At the PET-MAD, harmonic, at constant volume, on a structure that the potential relaxed and DFT didn't level, PdHf2O6 in Pnma shows a harmonic vibrational heat capacity at T = 298 K using a machine-learning force field (MLFF) of 165.6 J/(mol K).
According to PET-MAD, harmonic, at constant volume, on a structure that the potential relaxed and DFT didn't, Al4GeC2 in Fd-3m has a harmonic vibrational heat capacity at T = 298 K using a machine-learning force field (MLFF) of 132.3 J/(mol K).
At the PET-MAD, harmonic, at constant volume, on a structure that the potential relaxed and DFT didn't level, Mo2SiO5 in P-1 shows a harmonic vibrational heat capacity at T = 298 K using a machine-learning force field (MLFF) of 140.8 J/(mol K).
At the PET-MAD, harmonic, at constant volume, on a structure that the potential relaxed and DFT didn't level, La3GaP4 in P2_1/m shows a harmonic vibrational heat capacity at T = 298 K using a machine-learning force field (MLFF) of 186.4 J/(mol K).
At the a learned potential, harmonic, at constant volume, without any electrons' part, on a structure that the potential relaxed and DFT didn't level, Ho2MgGeO6 in P2_1/c shows a harmonic vibrational heat capacity at T = 298 K using a machine-learning force field (MLFF) of 188 J/(mol K).
According to a learned potential, harmonic, at constant volume, without any electrons' part, on a structure that the potential relaxed and DFT didn't, Be4Sn5As4 in F-43m has a harmonic vibrational heat capacity at T = 298 K using a machine-learning force field (MLFF) of 291 J/(mol K).
According to PET-MAD, harmonic, at constant volume, on a structure that the potential relaxed and DFT didn't, Ga4Ge3 in C2/m has a harmonic vibrational heat capacity at T = 298 K using a machine-learning force field (MLFF) of 165.2 J/(mol K).
At the a learned potential, harmonic, at constant volume, without any electrons' part, on a structure that the potential relaxed and DFT didn't level, LaAg2Cd9 in I4_1/amd (element: La) shows a harmonic vibrational heat capacity at T = 298 K using a machine-learning force field (MLFF) of 293 J/(mol K).
According to PET-MAD, harmonic, at constant volume, on a structure that the potential relaxed and DFT didn't, In2WN4 in Cmcm has a harmonic vibrational heat capacity at T = 298 K using a machine-learning force field (MLFF) of 131.6 J/(mol K).
At the PET-MAD, harmonic, at constant volume, on a structure that the potential relaxed and DFT didn't level, Rh2PdSi3 in Pnma shows a harmonic vibrational heat capacity at T = 298 K using a machine-learning force field (MLFF) of 133.2 J/(mol K).
According to a learned potential, harmonic, at constant volume, on a structure that the potential relaxed and DFT didn't, BaHf(BO3)2 in R-3 has a harmonic vibrational heat capacity at T = 298 K using a machine-learning force field (MLFF) of 162 J/(mol K).
According to a learned potential, harmonic, at constant volume, without any electrons' part, on a structure that the potential relaxed and DFT didn't, Ti24Ta2O53 in C2 has a harmonic vibrational heat capacity at T = 298 K using a machine-learning force field (MLFF) of 1430 J/(mol K).